Computed values

[WC] AgSn (space group P4/nmm) (remark: doubtful): Fermi-surface average of v_F = 9.492 10⁵ m/s
[r²SCAN+rVV10] ZnAl₂O₄(111)/ScAlN₂(100) [wurtzite (11-20)] interface: d_min (film–substrate) = 1.75 Å
[r²SCAN+SOC] Zn₇P₁₀ (space group Fdd2): intrinsic σ/τ along the a axis at 900 K = 0.00021 ×10¹⁸ per Ω m s, undoped electrical conductivity over relaxation time along the c axis at 900 K = 0.00041 ×10¹⁸ per Ω m s
[r2SCAN] BaCu₄TiO(PO₄)₄ (space group P42₁2), at T = 600 K: κ_L along a = 2.0 W/m·K, κ_L,b = 2.0 W/m·K, lattice thermal conductivity along [001] = 1.2 W/m·K
[r²SCAN+rVV10] NbP(001)/GaP(100) interface: d_min (film–substrate) = 2.37 Å
[LDA+U, by the generalised Bloch theorem] CaCr2O4 (space group Pnma): spin-spiral stabilisation energy relative to the most stable collinear order (generalised Bloch theorem) = 2.6 meV per magnetic atom, pitch length of the magnetic spiral calculated with the generalized Bloch theorem = 10 Å
[r2SCAN] CeGdCu₂O₂Se₂ (space group P4mm): number of 5d electrons per cerium atom in filled states = 1.3, Ce 5d-band center vs. VBM (occupied states) = -5.26 eV, number of 4f electrons per cerium atom in filled states = 1.2, Ce 4f-band center vs. VBM (occupied states) = -0.59 eV, number of 5d electrons per gadolinium atom in filled states = 1.3, Gd 5d-band center vs. VBM (occupied states) = -5.28 eV
[PBEsol] ordered Mg₀.₂₅Cd₀.₇₅Te₀.₂₅Se₀.₇₅ (space group R3m): K_0 = 47 GPa
[r2SCAN] Sc₃Ni₂Ag (space group P4/mmm): number of 3d electrons per scandium atom in filled states = 1.9, E_F-referenced center of mass of the occupied Sc 3d partial DOS = -2.02 eV, number of 3d electrons per nickel atom in filled states = 8.9, E_F-referenced center of mass of the occupied Ni 3d partial DOS = -2.13 eV, number of 4d electrons per silver atom in filled states = 9.7, E_F-referenced center of mass of the occupied Ag 4d partial DOS = -5.37 eV
[HSE06+D3(BJ)] Al2Se2S (space group Cm): average electron effective mass = 0.49 m₀
[r2SCAN] La₂SnSb (space group Cmcm): D_calc = 6.32 g/cc, formation energy with respect to competing phases = 13 meV per atom, cohesive energy (E_coh) = 4.63 eV/atom, N(E_F) = 0.52 per eV per atom
[r2SCAN] AgAl₇ (space group P1̄): mean atoms-in-molecules (AIM) basin volume for Ag = 21.6 Å³, mean atoms-in-molecules (AIM) basin volume for Al = 15.4 Å³
[r2SCAN] Mg₂Pd₂Zn₃ (space group C2/m): number of 4d electrons per palladium atom in filled states = 9.6, E_F-referenced center of mass of the occupied Pd 4d partial DOS = -3.37 eV, number of 3d electrons per zinc atom in filled states = 10, E_F-referenced center of mass of the occupied Zn 3d partial DOS = -7.63 eV
[r2SCAN] YP₅O₁₄ (space group C2/c): ion-clamped dielectric constant = 2.56, phonon contribution to the static permittivity = 3.25, refraction index = 1.60, n_max − n_min = 0.017, optical reflectivity at photon energies below E_g = 0.053, electronic dipole polarizability = 21.0 Å³ per formula unit
[PBE0] theta-Al₂O₃, pair made of a vacant aluminum site and silicon replacing aluminum (Va_Al–Si_Al) (remark: the host may rearrange around Si_Al–v_Al(0); the host may rearrange around Si_Al–v_Al(-1)): charge-state transition level (0/-) referenced to the VBM = 1.62 eV
[r²SCAN+SOC] ThRhSb (space group F4̄3m), electrons (remark: The undoped crystal's own electrons and holes change the coefficient by 10 μV/K or more up to 10¹⁹ per cm³ at 900 K, and the second set's often at heavier doping and lower temperature too. Those values hang on the gap, and on giving electrons and holes the same relaxation time. HSE06 gives these bands a gap of 1.15 eV): thermopower S with 1e+18 carriers/cm³ at room temperature = -550 μV K⁻¹, thermopower S with 1e+19 carriers/cm³ at room temperature = -353 μV K⁻¹, thermopower S with 1e+20 carriers/cm³ at room temperature = -168 μV K⁻¹, thermopower S with 1e+21 carriers/cm³ at room temperature = -52 μV K⁻¹